DFT results

crystal & space group & theory & remark & result \\
\hline
orthorhombic TbMgNi & Cmcm & r2SCAN & - & highest mode slope 7.3 cm-1/GPa; highest mode Gruneisen parameter 1.86; least Gruneisen parameter of modes from 50 cm-1 0.8; bulk modulus 59 GPa \\
tetragonal Ti2Cu3 & P4/nmm & r2SCAN & - & highest mode slope 3.1 cm-1/GPa; highest mode Gruneisen parameter 1.44; least Gruneisen parameter of modes from 50 cm-1 1.3; bulk modulus 150 GPa \\
monoclinic Ti3Te4 & C2/m & r2SCAN & - & highest mode slope 5.0 cm-1/GPa; highest mode Gruneisen parameter 0.96; bulk modulus 51 GPa \\
monoclinic Mg3Se2S & Cc & r2SCAN+rVV10 & - & highest mode slope 10.3 cm-1/GPa; highest mode Gruneisen parameter 1.65; least Gruneisen parameter of modes from 50 cm-1 -1.8; bulk modulus 54 GPa \\
TeF4 & P212121 & r2SCAN+rVV10 & - & highest mode slope 0.2 cm-1/GPa; highest mode Gruneisen parameter 0.01; least Gruneisen parameter of modes from 50 cm-1 -0.3; bulk modulus 19 GPa \\
orthorhombic CoPd2 & Immm & r2SCAN & - & highest mode slope 2.8 cm-1/GPa; highest mode Gruneisen parameter 2.19; least Gruneisen parameter of modes from 50 cm-1 2.19; bulk modulus 173 GPa \\
NbPd2 & Immm & r2SCAN & - & highest mode slope 2.0 cm-1/GPa; highest mode Gruneisen parameter 2.11; least Gruneisen parameter of modes from 50 cm-1 1.9; bulk modulus 209 GPa \\
orthorhombic SrMg2Pt & Cmcm & r2SCAN & - & highest mode slope 4.6 cm-1/GPa; highest mode Gruneisen parameter 0.72; least Gruneisen parameter of modes from 50 cm-1 0.49; bulk modulus 43 GPa \\
hexagonal Y2AgAuO4 & P-6m2 & r2SCAN & - & highest mode slope 6.5 cm-1/GPa; highest mode Gruneisen parameter 1.13; least Gruneisen parameter of modes from 50 cm-1 -0.5; bulk modulus 117 GPa \\
SrCr2O4 & Pmmn & r2SCAN+U & In frozen waves, with the same functional and other k-points, the mode nearest to the one at 294 cm⁻¹ lies at 282, so that frequency is doubtful; In frozen waves, with the same functional and other k-points, the mode nearest to the one at 295 cm⁻¹ lies at 282, so that frequency is doubtful & highest mode slope 5.2 cm-1/GPa; highest mode Gruneisen parameter 1.05; least Gruneisen parameter of modes from 50 cm-1 0.17; bulk modulus 134 GPa \\
monoclinic manganese thiochromite (MnCr2S4) & C2/m & r2SCAN & - & highest mode slope 4.7 cm-1/GPa; highest mode Gruneisen parameter 0.89; least Gruneisen parameter of modes from 50 cm-1 0.1; bulk modulus 70 GPa \\
full-Heusler Ni2NbSn & - & r2SCAN & - & highest mode slope 2.0 cm-1/GPa; highest mode Gruneisen parameter 2.02; least Gruneisen parameter of modes from 50 cm-1 2.02; bulk modulus 188 GPa \\
monoclinic indium metaphosphate (InP3O9) & Cc & r2SCAN & - & highest mode slope 2.9 cm-1/GPa; highest mode Gruneisen parameter 0.10; least Gruneisen parameter of modes from 50 cm-1 -0.7; bulk modulus 47 GPa \\
orthorhombic bismuth orthotantalate & - & r2SCAN & - & highest mode slope 4.5 cm-1/GPa; highest mode Gruneisen parameter 0.52; least Gruneisen parameter of modes from 50 cm-1 -3.3; bulk modulus 105 GPa \\
inverse spinel nickel aluminum oxide & P4_122 & r2SCAN+U & - & highest mode slope 4.8 cm-1/GPa; highest mode Gruneisen parameter 1.35; least Gruneisen parameter of modes from 50 cm-1 0.34; bulk modulus 228 GPa \\
monoclinic RbVF4·2H2O & C2/c & r2SCAN+U & - & highest mode slope -11.9 cm-1/GPa; highest mode Gruneisen parameter -0.08; least Gruneisen parameter of modes from 50 cm-1 -0.23; bulk modulus 23 GPa \\